First-principles data

With r2SCAN+U, we obtain for monoclinic La2CuZrO6 [#11] a zirconium 4d occupation number per atom of 1.7, a normalized first moment of the occupied Zr 4d projected density of states about the VBM of -3.49 eV, an oxygen 2p occupation number per atom of 4.9 and a normalized first moment of the occupied O 2p projected density of states about the VBM of -2.39 eV.